Mo3 Ta1 in C2/m / PET-MAD-S 1.6 (machine-learned potential) / volume 16 Å³ per atom
Cu2 Pu1 Ra2 S5 in C2/m / r²SCAN+rVV10 / field gradient Vzz (Ra) -16.1 ×10²¹ V/m² / field gradient's asymmetry (Ra) 0.13 / field gradient Vzz (Cu) 2.03 ×10²¹ V/m² / field gradient's asymmetry (Cu) 0.42 / quadrupole coupling size (Cu) 10.8 MHz / highest NQR line (Cu) 5.56 MHz
delafossite AgInO2, O 1s photoelectron line / HSE06 / binding energy from the valence band top 527.52 eV
hexagonal Mg(10-10)/orthorhombic Ag2GeO3(010) / r²SCAN+rVV10 / shortest distance across 1.91 Å / interface dipole -1.26 eV
Ge1 Pt1 Ru1 Si1 in Pmc21 / MACE-MPA-0 (machine-learned potential) / lowest optical phonon at the zone centre (negative if imaginary) 72.06 cm⁻¹
Ga1 O3 Sc1 in Pnma / r2SCAN / elastic constant (C11) 434 GPa / elastic constant (C12) 162 GPa / elastic constant (C13) 145 GPa / elastic constant (C22) 244 GPa / elastic constant (C23) 142 GPa / elastic constant (C33) 361 GPa
Cl1 Cs1 H6 N2 in C2/c / r²SCAN+rVV10 shifted to the HSE06 gap / refractive index at long wavelengths 1.59 / electronic permittivity 2.52 / refractive index at 589 nm 1.60 / birefringence at long wavelengths 0.006 / birefringence at 589 nm 0.005 / Abbe number 52
Al1 Li4 O6 Sb1 in C2 / r2SCAN / energy above hull 0.0 meV/atom / cohesive energy 4.81 eV/atom / density 4.25 g/cm³ / formation energy with spin-orbit coupling -2.344 eV/atom
S3 Sr1 in P-421m / r2SCAN / band gap's slope at 300 K (by thermal expansion) 0.00 meV/K / band gap's zero point shift (by thermal expansion) -1 meV / band gap's shift at 300 K (by thermal expansion) -1 meV
Co5 W1 in P-62m / r²SCAN+SOC / spin magnetisation 1.10 T
Al4 Fe5 Ta1 in P4/mmm / r2SCAN / states at Fermi level with spin-orbit coupling 0.35 per eV per atom / cohesive energy with spin-orbit coupling 4.68 eV/atom
Ca3 In4 La1 in R-3m / r2SCAN / bulk modulus 42 GPa
Cu2 Fe1 Ni4 in C2/m / r2SCAN / longitudinal speed of sound in a polycrystal 5.728 km/s / transverse speed of sound in a polycrystal 2.915 km/s / elastic Debye temperature 438.0 K
Ag8SeF6 in R-3 / r2SCAN / mean Bader charge (Ag) 0.61 e / mean Bader charge (Se) -0.43 e / mean Bader charge (F) -0.75 e
C11H13Cl2N3OPt in P-1 / r²SCAN+rVV10 / electron density of states mass 5.7 m_e / effective density of conduction states at 300 K 3.4e+20 per cm³ / distance to the next conduction band 0.09 eV / hole mass 28 m_e / hole density of states mass 13 m_e / effective density of valence states at 300 K 1.1e+21 per cm³
Bi4MgS7 in Cm / r²SCAN+rVV10 / hole mass (along b) 0.38 m_e / hole mass (at 3° from a) 0.44 m_e / hole mass (at 3° from the normal to the ab plane) 1.9 m_e